We ran r2SCAN meta-GGA on ordered Mg0.25Cd0.75O (I4/mmm) and found that its unit cell volume (16 atoms) is 197.9 Å³. When B2AsSb (R3m) is calculated with SevenNet-l3i5 (machine-learned potential), the unit cell volume (hexagonal axes) is 190.3 Å³ and the number of formula units Z is 3. We ran r2SCAN meta-GGA on Fe2Tb2Si2C (C2/m) and found that its volume of the conventional unit cell is 220.5 Å³, its number of atoms in the cell is 14 and its volume per atom is 15.75 Å³. When Co3ZrGe3 (Cmcm) is calculated with r2SCAN meta-GGA, the unit cell volume (Z = 4) is 388.1 Å³. We ran vdW-DF3-opt2 on LiBaB9O15 (R-3c) and found that its unit-cell volume (hexagonal axes, 156 atoms) is 1789 Å³. When MgGeP2 (P-4m2) is calculated with r2SCAN meta-GGA, the conventional cell volume (4 atoms) is 87.57 Å³ and the volume per atom is 21.89 Å³. We ran r²SCAN+rVV10 on Mg2YFe2 (I4/mmm) and found that its unit-cell volume is 196.1 Å³ and its number of atoms in the cell is 10. We ran DFT (PBEsol) on Sn2PdLa5 (I4/mmm) and found that its unit cell volume is 447.2 Å³ and its number of formula units Z is 2. When ZnHg2S2Se (P3m1) is calculated with MACE-MPA-0+D3(BJ) (machine-learned potential), the cell volume (Z = 1) is 149.3 Å³. When Al4Ta11 (P2/m) is calculated with r2SCAN meta-GGA, the volume of the unit cell is 518.1 Å³ and the number of atoms in the cell is 30. We ran r²SCAN+rVV10 on CaAu3Ga4 (P4/mmm) and found that its unit cell volume (Z = 1) is 156.8 Å³ and its volume per atom is 19.60 Å³. When ErRu2GeC (Cmcm) is calculated with DFT (PBEsol), the unit cell volume is 304.1 Å³ and the number of formula units Z is 4. When CaF2 (P4/mmm) is calculated with DFT (PBE), the cell volume is 42.45 Å³ and the number of formula units Z is 1. When AlGa2Te3 (Cm) is calculated with r²SCAN+rVV10, the volume of the unit cell is 741.1 Å³ and the number of atoms in the cell is 24. When K2CsOCl (P4/mbm) is calculated with r2SCAN meta-GGA, the unit cell volume (Z = 2) is 299.3 Å³. When In2PtSr (Cmcm) is calculated with r2SCAN meta-GGA, the unit cell volume is 393.1 Å³, the number of atoms in the cell is 16 and the volume per atom is 24.57 Å³. When HgSn4SeTe4 (I4mm) is calculated with DFT (PBEsol), the unit cell volume is 587.7 Å³ and the number of atoms in the cell is 20. When AgHfLaN (Cmcm) is calculated with DFT (PBEsol), the conventional cell volume is 298.3 Å³, the number of formula units Z is 4 and the volume per atom is 18.64 Å³. We ran r2SCAN meta-GGA on Ca3LaY3O9 (R3) and found that its cell volume (hexagonal axes, 48 atoms) is 748.9 Å³. When PbZnRuLa2 (Pmc21) is calculated with r2SCAN meta-GGA, the volume of the unit cell is 256.0 Å³, the number of formula units Z is 2 and the volume per atom is 25.60 Å³. We ran HSE06 hybrid DFT on PtNb5 (C2/m) and found that its conventional cell volume (Z = 2) is 207.7 Å³. When orthorhombic KCN (Pmmn) is calculated with revPBE0, the conventional cell volume (Z = 2) is 147.2 Å³. When BiI2O6Cl (C2) is calculated with vdW-DF3-opt2, the volume of the unit cell is 389.2 Å³ and the number of atoms in the cell is 20. We ran r2SCAN meta-GGA on MoNb3B8 (P6/mmm) and found that its unit cell volume is 109.4 Å³ and its number of formula units Z is 1.